- Sr$_2$PtAu$_3$Al$_4$ (P$\bar{4}$m2, #115): r²SCAN Re(ε) at 633 nm -11, imaginary dielectric function ε$_2$(633 nm) 15